Crystal & Space group & Functional & Net magnetic moment [μB/formula unit] \\
\hline
Sr3Pd2Au3 & No. 63 & r2SCAN meta-GGA & 0.00 \\